Calculated properties

Calculations on Ti2ZnGa3 (Cmmm) with DFT (PBEsol) yield a calculated band-gap energy of 0.0 eV.
With r²SCAN+rVV10, we obtain for gallium selenide (GaSe) (C2/m, monoclinic) (at 300 K) an a-axis κ_ph within one 100 nm crystallite of 1.4 W/(m K), a lattice thermal conductivity κ_L of an individual 100 nm crystallite along the b axis of 8.7 W/(m K) and an intragranular κ_lat along the c axis (grain size 100 nm) of 1.9 W/(m K).
Calculations on CaCuTeO5 (C2/c, monoclinic) with r2SCAN meta-GGA yield an unsigned on-site spin magnetic moment (Cu, w/ SOC) of 0.66 Bohr magnetons.
Calculations on Sc2Rh5Sn (Pbam, orthorhombic) with r2SCAN meta-GGA yield an electronic density of states at the Fermi level N(E_F) of 0.70 per eV per atom.
With r²SCAN+rVV10, we obtain for zirconia (001) (tetragonal zirconia structure) covered by niobium (110) (remark: this method failed a lab check: a work of adhesion's change between two substrates) an interfacial cleavage energy of 2.57 J m⁻², a work of adhesion W_ad (at most 2γ_metal) of 2.57 J m⁻² and an equilibrium contact angle of 87.9 degrees.
Calculations on AuGaSe2 (P42/m, tetragonal) with r²SCAN+rVV10 yield an axial strain ε_a (%) at a volume strain of 1% of 0.45 and a Δc/c (%) per 1% ΔV/V of 0.11.
With HSE06 hybrid DFT, we obtain for MgLa2InN (P4/mmm) a bulk modulus B_0 of 72 GPa.
Calculations on Cu3Au3Ga2 (R32, rhombohedral) with r2SCAN meta-GGA yield a lightness (L*) of 88, an a* (CIELAB colour) of -1, a colour coordinate b* of 6 and a CIELAB chroma of 6.
With r²SCAN+U, we obtain for Mg5VO6 (C2/m) an rms vibrational amplitude of magnesium along a single axis at T = 0 K of 0.047 Å, an rms vibrational amplitude of vanadium along a single axis at T = 0 K of 0.036 Å and an rms vibrational amplitude of oxygen along a single axis at T = 0 K of 0.051 Å.
With DFT (PBEsol), we obtain for LaZrCo2Ge2 (P-3m1, trigonal) a D(E) averaged from about 0.2 eV below to about 0.2 eV above E_F of 0.716 states/eV per atom.
Calculations on CsCuBrF2 (Cmcm) with r²SCAN+U yield a ΔE_hull of 58 meV atom⁻¹ and a density ρ of 4.79 g/cm^3.
With r2SCAN meta-GGA, we obtain for CaBeSi2O6 (C2/c, monoclinic) a cell volume per atom of 12 Å^3/atom.